{"compound": "Zr3TlN", "space_group": "Pm-3m", "method": "r2SCAN", "spectral width of the hyperbolic region [eV]": 0.00, "C*": 7, "L* value": 79, "a* value": -3, "b* color value (+ yellow, − blue)": -6, "minimum plasma energy over polarizations [eV]": 2.43}